Computed values

We ran SCAN+rVV10 on WZr2Hf3Si6C12 (P31m) and found that its volume of the unit cell (Z = 1) is 306.5 Å³.
When AlAgPdHf (P-43m) is calculated with GGA-PBEsol, the volume of the conventional unit cell (16 atoms) is 266.9 Å³.
When TiZrPb2O6 (R3m) is calculated with r²SCAN, the volume of the conventional unit cell (hexagonal axes) is 405.7 Å³, the number of atoms in the cell is 30 and the volume per atom is 13.52 Å³.
We ran GGA-PBE on MoTaGe2Si2 (I41md) and found that its unit cell volume (Z = 4) is 360.9 Å³.